[r²SCAN] high-temperature BaGeO3, self-trapped hole polaron: self-trapping energy = 0.87 eV, height of the level above the top of the valence band = 2.24 eV, lattice distortion energy = 1.37 eV
[r²SCAN] Nb4Ni4Si7 (I4/mmm): main component Vzz of the EFG tensor at Ni = -2.23 ×10²¹ V/m², ηQ(Ni) = 0.27, magnitude of e²qQ/h at the Ni site = 8.72 MHz, highest nuclear quadrupole resonance frequency of nickel = 4.41 MHz
[r²SCAN] FeNb3Ta2 (Cmmm): elastic constant C11 = 244 GPa, elastic constant C12 = 152 GPa, elastic constant C13 = 130 GPa, elastic constant C22 = 272 GPa, elastic constant C23 = 132 GPa, elastic constant C33 = 243 GPa
[r²SCAN] LaZn7Al5 (Imm2): bulk resistivity times mean free path along the axis where the product is largest = 15.4 ×10⁻¹⁶ Ω m²
[r2SCAN+rVV10] Au2Sb2Sr (P21/m): Sr 4d projected DOS at the Fermi level (states/eV per Sr atom) = 0.18, Au 5d projected DOS at the Fermi level (states/eV per Au atom) = 0.089, Sb 5s projected DOS at the Fermi level (states/eV per Sb atom) = 0.029, Sb 5p projected DOS at the Fermi level (states/eV per Sb atom) = 0.39
[r2SCAN+rVV10 with HSE06 band edges] hexagonal WSe2 (0001) covered by cubic SnTe (110), lattice match 2: valence band offset of the film with respect to the substrate = 0.682 eV, conduction band offset of the film with respect to the substrate = -0.479 eV
[PET-OMAD-S (machine-learned potential)] As2In5NP2 (R3m): K0 = 65 GPa
[r²SCAN] Ti6Sn5 (P63/mmc): shear modulus = 63 GPa, Young modulus = 158 GPa
[HSE] AtFrO6Sr2 (R3): calculated direct band gap = 2.87 eV, calculated band gap with SOC = 2.82 eV, calculated smallest same-k valence-to-conduction gap with SOC = 2.91 eV
[PBEsol+DMFT] As4CdGe2Mn (I-4): maximum long-time d-shell magnetic moment in the paramagnetic phase = 4.235 μB, largest equal-time local magnetic moment of any d shell = 4.299 μB
[PET-OMat-S (machine-learned potential)] BiSc4SeTe2 (P2/m), neutral bismuth antisite on the scandium site (Bi(Sc)) (next to 2 Bi, 1 Se and 3 Te), 32-atom supercell, elemental reference states (remark: doubtful: this method may have relaxed the cell to another structure than the given one): defect formation enthalpy ΔHf = 2.96 eV
[r2SCAN+rVV10] orthorhombic Ga2Se3, T = 600 K: lattice thermal conductivity = 3.2 W/mK, lattice thermal conductivity κl in the absence of isotopic disorder = 3.2 W/mK, lattice thermal conductivity at a grain size of 100 nm = 2.4 W/mK, lattice thermal diffusivity αL = 1.9 mm²/s, heat capacity at constant volume (Cv) = 1.65 MJ/(m³ K), heat-capacity-weighted mean anharmonic linewidth relative to frequency (%) = 2.4
[r²SCAN] SrCa2LaS4 (P2/m): plasma energy = 3.24 eV, r.m.s. Fermi speed = 6.24 ×10⁵ m/s, product of resistivity and mean free path = 29.4 ×10⁻¹⁶ Ω m², lowest free-carrier plasma energy = 2.99 eV, maximum plasma frequency = 3.45 eV, resistivity–mean free path product along the best axis = 26.6 ×10⁻¹⁶ Ω m²
[r²SCAN] Zn2Cd2SeTe3 (Amm2): softest optical mode frequency at q = 0 (negative if unstable) = 32.49 1/cm
[rVV10] Ta2WS5Se (Cm), sheet, 1 layer (remark: doubtful): E_vac − EF = 5.82 eV
[GGA-PBEsol] Pd8Si2P (C2/m), (110) surface, 3.9 Å film: E_vac − EF = 4.65 eV
[r2SCAN+rVV10] Hg2I5Na (P1): 5d orbital population per Hg atom (occupied states) = 10, occupied Hg 5d band center relative to the valence band maximum = -6.29 eV, 5p orbital population per I atom (occupied states) = 5.5, occupied I 5p band center relative to the valence band maximum = -1.49 eV
[r2SCAN+rVV10 shifted to the HSE06 gap] Cl6HoNa3 (P21/c) (remark: 4f levels left out): direct absorption onset at α = 1 μm⁻¹ = 6.90 eV, calculated offset of the absorption onset above the band gap = 0.11 eV, direct absorption onset at α = 10 μm⁻¹ = 6.96 eV, coefficient of direct absorption for 589 nm light = 0.00 per μm, theoretical maximum power conversion efficiency of a 0.5 μm thick solar cell from direct absorption = 0.0 %
[r²SCAN] ordered Cs0.625Rb0.375F (R-3m): main component Vzz of the EFG tensor at Rb = 1.48 ×10²¹ V/m², ηQ(Rb) = 0.94, magnitude of e²qQ/h at the Rb site = 4.77 MHz, highest nuclear quadrupole resonance frequency of rubidium = 2.71 MHz
[r2SCAN+U] La3Np2O10 (P-1): calculated band gap = 1.36 eV
[r²SCAN] F6IrSr (R-3): TC = 0.71 K, T_MFA = 0.97 K, Weiss temperature = 0.97 K, magnon bandwidth W = 1.0 meV, spin-wave exchange stiffness D = 2.3 meV Å², exchange stiffness A = 0.01 pJ/m
[r²SCAN] In2NbNi9 (P4/mmm): mean Nb Bader volume = 12.1 Å³, mean Ni Bader volume = 12.0 Å³, mean In Bader volume = 14.1 Å³
[r²SCAN] CGaMgSc2 (P4/mmm): 2p orbital population per C atom (occupied states) = 3.8, normalized first moment of the occupied C 2p projected density of states about EF = -2.39 eV
[GGA-PBEsol] δ-AlLiO2, neutral oxygen vacancy (V(O)), 40-atom supercell, elemental reference states: defect formation enthalpy ΔHf = 6.89 eV
[PET-OMAD-S (machine-learned potential)] Hg2LaNaP2 (P-3m1) (remark: doubtful: it relaxed to a cell whose proportions differ from the given one's by over 8%): single-crystal elastic constant C11 = 68.08 GPa, single-crystal elastic constant C12 = 98.50 GPa, single-crystal elastic constant C13 = 26.06 GPa, single-crystal elastic constant C33 = 25.84 GPa, single-crystal elastic constant C44 = 26.76 GPa
[optB88-vdW] H2SSeY2(11-20) surface (P-3m1), thickness t = 7.5 Å: calculated Eg^dir = 2.052 eV
[r²SCAN] AgInSe2 (R3m), (11-20) surface, 6.5 Å film: CBM depth below vacuum = 4.58 eV
[HSE] wurtzite GaN (P63mc), Cd on Ga's site next to Cd on Ga's site: defect magnetic moment μ in the q = 0 state = 2 μB, defect magnetic moment μ in the q = -1 state = 1 μB, defect magnetic moment μ in the q = -2 state = 0 μB
[r2SCAN+rVV10] I4Rb2Zn(001) surface (P21/m), Rb termination above I, from the bulk band edges: CBM depth below vacuum = -0.03 eV
[HSE06+BSE] FrO4Rb2Ta (I-42m): exciton binding energy (lowest direct state) = 0.739 eV, n_BSE(589 nm) = 1.784
[SevenNet-l3i5 (machine-learned potential)] Ir2NbRh (P4/mmm): K0 = 288 GPa
[r²SCAN] Fe2Ge (I4/mmm): local magnetic moment on Fe = 2.73 μB, local magnetic moment on Ge = -0.05 μB